First-principles data

| formula | space group | case | functional | result |
|---|---|---|---|---|
| In3 La1 Mg1 Ru1 | Pmma | 99Ru Mössbauer effect | r2SCAN | isomer shift (IS) at the Ru site relative to Ru metal -0.52 mm/s; Ru Mössbauer quadrupole coupling constant e²qQ 0.89 mm/s; electric field gradient (EFG) Vzz at ruthenium nuclei 11.5 ×10²¹ V/m²; asymmetry parameter of the electric field gradient at Ru 0.12 |
| K1 O3 Rh1 Sr1 | C2/m | - | r2SCAN | maximum sphere-projected spin moment 1.00 μB |
| Sn4OSe3 | Pmn21 | - | HSE06 | theoretical minimum vertical gap between the valence and conduction bands 1.48 eV; theoretical fundamental gap including spin–orbit effects 0.84 eV; theoretical minimum direct band gap with spin-orbit coupling 1.45 eV |
| Ba2 H2 Se1 | I4/mmm | - | r2SCAN | E_f -1.3 eV atom⁻¹ |